DFT results

YCF [No. 12] (spin-orbit: if heavy) was studied in phonons alone in r2SCAN, at 300 K, where its electron-phonon resistivity ρ$_e$-ph at T = 300 K equals 28.90 μΩ cm and its r2SCAN electron mean free path at 300 K, including any spin-orbit correction equals 7.2 nm.